Simulation summary

Al4CoCu2NiPt2 (Cm); PBEsol; cell volume 284.2 Å³; number of formula units Z 2
PSn (P-3m1); PBE+D3(BJ); conventional cell volume (Z = 2) 101.8 Å³; volume per atom 25.44 Å³